Formula & Method & Remark & Result \\
\hline
vertical PtSeTe/HfSeS heterostructure of monolayers & r²SCAN+rVV10 with HSE06 band edges & unreliable, as it has next to no gap; this method failed a lab check: barrier for holes & barrier height for holes going from HfSeS to PtSeTe -1.20 eV \\
vertical antimonene/In2Se3-tet heterostructure of monolayers & r²SCAN+rVV10 with HSE06 band edges & this method failed a lab check: barrier for holes & barrier height for holes going from In$_{2}$Se$_{3}$-tet to antimonene -0.553 eV \\
vertical TeO$_{2}$/HfNCl heterostructure of monolayers & r²SCAN+rVV10 with HSE06 band edges & this method failed a lab check: barrier for holes & barrier height for holes going from HfNCl to TeO$_{2}$ -0.865 eV \\
vertical WSSe/Mo$_{0.25}$W$_{0.75}$S$_{2}$ heterostructure of monolayers & r²SCAN+rVV10 with HSE06 band edges & this method failed a lab check: barrier for holes & barrier height for holes going from Mo$_{0.25}$W$_{0.75}$S$_{2}$ to WSSe -0.702 eV \\